Simulation summary

## orthorhombic MgTa₂O₆ (magnesium ditantalate) (space group Amm2)
r2SCAN results
cell volume V: 306.5 Å³
number of formula units Z: 2